{"compound": "SmOBr", "space_group": "P4/nmm", "system": "conduction electrons", "method": "r²SCAN+SOC", "S at carrier concentration 1e+18 cm⁻³ and T = 300 K [uV/K]": -477, "S at carrier concentration 1e+19 cm⁻³ and T = 300 K [uV/K]": -286, "S at carrier concentration 1e+20 cm⁻³ and T = 300 K [uV/K]": -154, "S at carrier concentration 1e+21 cm⁻³ and T = 300 K [uV/K]": -91}
{"compound": "In4GaPAs4", "space_group": "Cm", "system": "substitutional Sb impurity at the As site (site 4 of 4), doped with 8.33% antimony", "method": "PBEsol", "calculated energy gap between occupied and unoccupied states [eV]": 0.000}
{"compound": "PdTcI6", "space_group": "C2/m", "method": "r²SCAN+rVV10", "energy separation to the next valence band of the same spin [eV]": 0.14}
{"compound": "InAsTe3", "space_group": "P2_1/m", "method": "HSE06", "calculated electronic band gap [eV]": 0.33}
{"compound": "Nb3TeSe", "space_group": "Fmm2", "method": "TM", "remark": "doubtful: it includes the strain energy of another functional's geometry", "formation energy from the elements [eV atom⁻¹]": -0.56}
{"compound": "CaIn2S4", "space_group": "Cccm", "observed": "CaIn2S4 (Fd-3m): band gap = 1.98 eV", "method": "SCAN", "calculated electronic band gap [eV]": 2.59}
{"compound": "Sb2Te2Se", "space_group": "R3m", "method": "r²SCAN+SOC", "remark": "The undoped crystal's own electrons and holes change the coefficient by 10 μV/K or more up to 10¹⁸ per cm³ at 300 K, up to 10¹⁹ at 600 K and up to 10²⁰ at 900 K, and the second set's often at heavier doping and lower temperature too. Those values hang on the gap, and on giving electrons and holes the same relaxation time. r2SCAN usually makes a gap too narrow. HSE06 gives these bands a gap of 0.28 eV", "Seebeck coefficient Sc of the undoped material at 600 K [uV/K]": 176, "Seebeck coefficient Sc of the undoped material at 900 K [uV/K]": 129}
{"compound": "Sr2MnPt3As4", "space_group": "P-4m2", "method": "r2SCAN", "Sr 4d partial density of states at the Fermi level per eV per Sr atom": 0.15, "Mn 3d partial density of states at the Fermi level per eV per Mn atom": 0.32, "Pt 5d partial density of states at the Fermi level per eV per Pt atom": 0.26, "As 4s partial density of states at the Fermi level per eV per As atom": 0.029, "As 4p partial density of states at the Fermi level per eV per As atom": 0.27}
{"compound": "TaPt2Se3", "space_group": "P2_1/m", "method": "r²SCAN+rVV10", "plasma energy [eV]": 2.42, "root mean square (RMS) electron velocity on the Fermi surface [×10⁵ m/s]": 3.70, "resistivity–mean free path product (ρλ) [×10⁻¹⁶ Ω m²]": 32.7, "minimum plasma frequency [eV]": 1.07, "largest principal value of ωp [eV]": 3.42, "product of resistivity and electron mean free path along the most favourable axis [×10⁻¹⁶ Ω m²]": 17.4}
{"compound": "Na3Cd2TcO6", "space_group": "C2/m", "method": "r2SCAN", "hull distance [meV per atom]": 29, "crystal binding energy relative to isolated atoms [eV atom⁻¹]": 3.97, "calculated density [g/cm³]": 5.48}
{"compound": "gamma0-Li2MgSiO4", "method": "r2SCAN", "elastic constant C44 [GPa]": 51.2, "elastic constant C55 [GPa]": 63.6, "elastic constant C66 [GPa]": 54.3, "elastic constant C15 [GPa]": 3.8, "elastic constant C25 [GPa]": 3.6, "elastic constant C35 [GPa]": 6.4}
{"compound": "alpha-CaSiO3", "space_group": "C2/c", "system": "substitutional Cl impurity at the O site, 8f site at (0.15, 0.15, 0.19)", "method": "HSE06", "E(+/-) - E_VBM [eV]": 4.75, "E_CBM - E(+/-) [eV]": 1.79}